DFT (r2SCAN) predicts that Ga4AlAs5 (I-4) has a hole effective mass (harmonic mean over directions) of 0.153 m_0.